Calculated properties

* Pd2CoSb (space group P-3m1): PBE volume of the conventional unit cell (Z = 2) 134.5 Å³